DFT results

Within DFT-r2SCAN, a dilute Sb impurity in Co2AlSi2 [P-3m1] (remark: it replaces Si) is found to have a heat of solution at saturation of 1.79 eV and a change of volume of 9.6 Å³ per solute atom.

A dilute Al impurity in Ta3S2 [Aem2] was studied in DFT-r2SCAN (remark: it replaces Ta), where its heat of solution at saturation equals 0.50 eV and its change of volume equals -4.7 Å³ per solute atom.

A dilute Zn impurity in α-SnO was studied in r2SCAN+rVV10 (remark: it replaces Sn), where its heat of solution at saturation equals 0.82 eV and its change of volume equals -2.0 Å³ per solute atom.

A dilute B solute on Ge's site in BaMg2Ge2 [I4/mmm] was studied in DFT-r2SCAN, where its heat of solution at saturation equals 2.20 eV and its change of volume equals -16.2 Å³ per solute atom.

Within DFT-r2SCAN, a dilute B-for-Si substitution in ordered NiGe0.25Si0.75 [P21/m] is found to have a heat of solution at saturation of 1.12 eV and a change of volume of -6.6 Å³ per solute atom.

A dilute Si solute in YNi4As2 [P42/mnm] was studied in DFT-r2SCAN (remark: it replaces As), where its heat of solution at saturation equals 0.71 eV and its change of volume equals -2.2 Å³ per solute atom.

Within DFT-r2SCAN, a dilute Se impurity in B1 HfN (remark: it replaces N) is found to have a heat of solution at saturation of 4.10 eV and a change of volume of 15.6 Å³ per solute atom.

A dilute S impurity in tau-Co23B6 was studied in DFT-r2SCAN (remark: it replaces B), where its heat of solution at saturation equals 0.96 eV and its change of volume equals 6.8 Å³ per solute atom.

A dilute Y solute on V's site in V3S [P42/nbc] was studied in DFT-r2SCAN, where its heat of solution at saturation equals 3.86 eV and its change of volume equals 14.9 Å³ per solute atom.

A dilute Se solute in SrNi2P2 [I4/mmm] was studied in DFT-r2SCAN (remark: it replaces P), where its heat of solution at saturation equals 2.22 eV and its change of volume equals 4.5 Å³ per solute atom.